First-principles data

Crystal; Symmetry; Functional; Shear modulus G [GPa]; Modulus of elasticity in tension [GPa]; Negative ratio of transverse to axial strain; ρ_calc [g cm⁻³]; Bulk modulus [GPa]; A^U
YbPdSb; Pnma, #62; r²SCAN; 36.4; 95.7; 0.32; 10.1; 84.7; 0.24
CrNi12Al3; P4/mmm, #123; r²SCAN; 103; 263; 0.28; 7.95; 201; 1.1